DFT results

Task: estimate the r²SCAN shifted to the HSE06 gap + SOC result for Ba2ZnBiP in P21/m.
Answer: calculated blueshift of the absorption onset from the bandgap 0.29 eV, direct absorption onset at α = 10 μm⁻¹ 1.44 eV, α<sub>direct</sub> at λ = 589 nm 33 per μm and limiting efficiency of a 0.5-micrometre-thick solar cell based on the direct absorption spectrum 17.6 %

Q: What does r²SCAN+U shifted to the HSE06 gap give for Fe<sub>3</sub>(SO<sub>4</sub>)<sub>4</sub>·2H<sub>2</sub>O in P2<sub>1</sub>/c, #14?
A: The calculated blueshift of the absorption onset from the bandgap is 0.00 eV, the direct absorption onset at α = 10 μm⁻¹ is 3.22 eV, the α<sub>direct</sub> at λ = 589 nm is 1.2 per μm and the limiting efficiency of a 0.5-micrometre-thick solar cell based on the direct absorption spectrum is 8.1 %.

Q: What does r²SCAN shifted to the HSE06 gap give for Ba<sub>2</sub>N<sub>3</sub>P in Cmce, #64?
A: The calculated blueshift of the absorption onset from the bandgap is 0.09 eV, the direct absorption onset at α = 10 μm⁻¹ is 3.68 eV, the α<sub>direct</sub> at λ = 589 nm is 0.00 per μm and the limiting efficiency of a 0.5-micrometre-thick solar cell based on the direct absorption spectrum is 10.3 %.

Q: What does r²SCAN+rVV10 shifted to the HSE06 gap give for (CH<sub>3</sub>NH<sub>3</sub>)<sub>2</sub>NaRuCl<sub>6</sub> in C2/m, #12?
A: The calculated blueshift of the absorption onset from the bandgap is 0.12 eV, the direct absorption onset at α = 10 μm⁻¹ is 4.69 eV, the α<sub>direct</sub> at λ = 589 nm is 0.00 per μm and the limiting efficiency of a 0.5-micrometre-thick solar cell based on the direct absorption spectrum is 6.1 %.

Task: estimate the r²SCAN shifted to the HSE06 gap result for Li<sub>2</sub>PaSc<sub>2</sub>Se<sub>6</sub> in C2/m, #12.
Answer: calculated blueshift of the absorption onset from the bandgap 0.05 eV, direct absorption onset at α = 10 μm⁻¹ 3.91 eV, α<sub>direct</sub> at λ = 589 nm 7.3 per μm and limiting efficiency of a 0.5-micrometre-thick solar cell based on the direct absorption spectrum 24.9 %

Q: What does r²SCAN+rVV10 shifted to the HSE06 gap give for AgBaGdSeTe<sub>2</sub> in Cmcm, #63?
A: The calculated blueshift of the absorption onset from the bandgap is 0.36 eV, the direct absorption onset at α = 10 μm⁻¹ is 2.68 eV, the α<sub>direct</sub> at λ = 589 nm is 2.7 per μm and the limiting efficiency of a 0.5-micrometre-thick solar cell based on the direct absorption spectrum is 19.1 %.

Q: What does r²SCAN+rVV10 shifted to the HSE06 gap give for GeTe<sub>3</sub>Zr in Pnma, #62?
A: The calculated blueshift of the absorption onset from the bandgap is 0.03 eV, the direct absorption onset at α = 10 μm⁻¹ is 1.05 eV, the α<sub>direct</sub> at λ = 589 nm is 32 per μm and the limiting efficiency of a 0.5-micrometre-thick solar cell based on the direct absorption spectrum is 9.8 %.

Q: What does r²SCAN shifted to the HSE06 gap give for AlCuGeSe<sub>4</sub> in I-4, #82?
A: The calculated blueshift of the absorption onset from the bandgap is 0.07 eV, the direct absorption onset at α = 10 μm⁻¹ is 2.47 eV, the α<sub>direct</sub> at λ = 589 nm is 0.63 per μm and the limiting efficiency of a 0.5-micrometre-thick solar cell based on the direct absorption spectrum is 19.2 %.

Q: What does r²SCAN shifted to the HSE06 gap give for Ba<sub>4</sub>O<sub>12</sub>Re<sub>2</sub>Ru in R-3m, #166?
A: The calculated blueshift of the absorption onset from the bandgap is 0.02 eV, the direct absorption onset at α = 10 μm⁻¹ is 1.39 eV, the α<sub>direct</sub> at λ = 589 nm is 81 per μm and the limiting efficiency of a 0.5-micrometre-thick solar cell based on the direct absorption spectrum is 31.5 %.

Task: estimate the r²SCAN shifted to the HSE06 gap result for Ag2TeO4 in C2/c.
Answer: calculated blueshift of the absorption onset from the bandgap 0.34 eV, direct absorption onset at α = 10 μm⁻¹ 3.21 eV, α<sub>direct</sub> at λ = 589 nm 3.0 per μm and limiting efficiency of a 0.5-micrometre-thick solar cell based on the direct absorption spectrum 25.2 %

Task: estimate the r²SCAN+rVV10 shifted to the HSE06 gap result for AgScTe<sub>2</sub> in P-42<sub>1</sub>m, #113.
Answer: calculated blueshift of the absorption onset from the bandgap 0.49 eV, direct absorption onset at α = 10 μm⁻¹ 1.91 eV, α<sub>direct</sub> at λ = 589 nm 39 per μm and limiting efficiency of a 0.5-micrometre-thick solar cell based on the direct absorption spectrum 20.0 %

Task: estimate the r²SCAN shifted to the HSE06 gap result for CuLaSe<sub>2</sub> in P2<sub>1</sub>/c, #14.
Answer: calculated blueshift of the absorption onset from the bandgap 0.07 eV, direct absorption onset at α = 10 μm⁻¹ 2.48 eV, α<sub>direct</sub> at λ = 589 nm 3.3 per μm and limiting efficiency of a 0.5-micrometre-thick solar cell based on the direct absorption spectrum 25.6 %

Q: What does r²SCAN+rVV10 shifted to the HSE06 gap give for AuCsTe<sub>3</sub>U in Cmcm, #63?
A: The calculated blueshift of the absorption onset from the bandgap is 0.36 eV, the α<sub>direct</sub> at λ = 589 nm is 6.7 per μm and the limiting efficiency of a 0.5-micrometre-thick solar cell based on the direct absorption spectrum is 22.0 %.

Q: What does r²SCAN shifted to the HSE06 gap give for Ba<sub>3</sub>Si<sub>2</sub> in P4<sub>3</sub>2<sub>1</sub>2, #96?
A: The calculated blueshift of the absorption onset from the bandgap is 0.05 eV, the direct absorption onset at α = 10 μm⁻¹ is 0.88 eV, the α<sub>direct</sub> at λ = 589 nm is 30 per μm and the limiting efficiency of a 0.5-micrometre-thick solar cell based on the direct absorption spectrum is 22.8 %.

Q: What does r²SCAN+rVV10 shifted to the HSE06 gap give for Br<sub>4</sub>LiPa in C2/m, #12?
A: The calculated blueshift of the absorption onset from the bandgap is 0.00 eV, the direct absorption onset at α = 10 μm⁻¹ is 1.87 eV and the limiting efficiency of a 0.5-micrometre-thick solar cell based on the direct absorption spectrum is 27.9 %.

Q: What does r²SCAN+U+rVV10 shifted to the HSE06 gap give for Cl<sub>6</sub>CsTlW in P312, #149?
A: The calculated blueshift of the absorption onset from the bandgap is 0.00 eV, the direct absorption onset at α = 10 μm⁻¹ is 2.65 eV, the α<sub>direct</sub> at λ = 589 nm is 0.00 per μm and the limiting efficiency of a 0.5-micrometre-thick solar cell based on the direct absorption spectrum is 14.1 %.

Task: estimate the r²SCAN+rVV10 shifted to the HSE06 gap result for AuBaTe<sub>3</sub>Y in P2<sub>1</sub>/m, #11.
Answer: calculated blueshift of the absorption onset from the bandgap 0.59 eV, direct absorption onset at α = 10 μm⁻¹ 2.57 eV, α<sub>direct</sub> at λ = 589 nm 3.9 per μm and limiting efficiency of a 0.5-micrometre-thick solar cell based on the direct absorption spectrum 17.7 %

Q: What does r²SCAN shifted to the HSE06 gap give for Li<sub>3</sub>MnSe<sub>6</sub>Ti<sub>2</sub> in P-1, #2?
A: The calculated blueshift of the absorption onset from the bandgap is 0.21 eV, the direct absorption onset at α = 10 μm⁻¹ is 1.63 eV, the α<sub>direct</sub> at λ = 589 nm is 25 per μm and the limiting efficiency of a 0.5-micrometre-thick solar cell based on the direct absorption spectrum is 27.7 %.

Q: What does r²SCAN+rVV10 shifted to the HSE06 gap give for AtRhTe in C2/m, #12?
A: The calculated blueshift of the absorption onset from the bandgap is 0.37 eV, the direct absorption onset at α = 10 μm⁻¹ is 1.30 eV, the α<sub>direct</sub> at λ = 589 nm is 49 per μm and the limiting efficiency of a 0.5-micrometre-thick solar cell based on the direct absorption spectrum is 10.3 %.

Q: What does r²SCAN+rVV10 shifted to the HSE06 gap give for monoclinic GeAs in C2/m?
A: The calculated blueshift of the absorption onset from the bandgap is 0.36 eV, the direct absorption onset at α = 10 μm⁻¹ is 2.07 eV, the α<sub>direct</sub> at λ = 589 nm is 10 per μm and the limiting efficiency of a 0.5-micrometre-thick solar cell based on the direct absorption spectrum is 24.7 %.

Task: estimate the r²SCAN+U shifted to the HSE06 gap result for Ag<sub>2</sub>Br<sub>9</sub>Cs<sub>3</sub>U in P-3m1, #164.
Answer: calculated blueshift of the absorption onset from the bandgap 0.07 eV, direct absorption onset at α = 10 μm⁻¹ 1.96 eV, α<sub>direct</sub> at λ = 589 nm 8.9 per μm and limiting efficiency of a 0.5-micrometre-thick solar cell based on the direct absorption spectrum 20.2 %

Q: What does r²SCAN shifted to the HSE06 gap give for Ba<sub>2</sub>MoN<sub>4</sub>Zn in Pmmn, #59?
A: The calculated blueshift of the absorption onset from the bandgap is 0.05 eV, the direct absorption onset at α = 10 μm⁻¹ is 3.76 eV, the α<sub>direct</sub> at λ = 589 nm is 0.00 per μm and the limiting efficiency of a 0.5-micrometre-thick solar cell based on the direct absorption spectrum is 16.8 %.

Q: What does r²SCAN+U shifted to the HSE06 gap give for InV3O8 in P1?
A: The calculated blueshift of the absorption onset from the bandgap is 0.16 eV, the direct absorption onset at α = 10 μm⁻¹ is 2.92 eV, the α<sub>direct</sub> at λ = 589 nm is 0.00 per μm and the limiting efficiency of a 0.5-micrometre-thick solar cell based on the direct absorption spectrum is 12.3 %.

Q: What does r²SCAN+rVV10 shifted to the HSE06 gap give for BaAs2Te2Se6 in P-1?
A: The calculated blueshift of the absorption onset from the bandgap is 0.30 eV, the direct absorption onset at α = 10 μm⁻¹ is 1.69 eV, the α<sub>direct</sub> at λ = 589 nm is 25 per μm and the limiting efficiency of a 0.5-micrometre-thick solar cell based on the direct absorption spectrum is 24.5 %.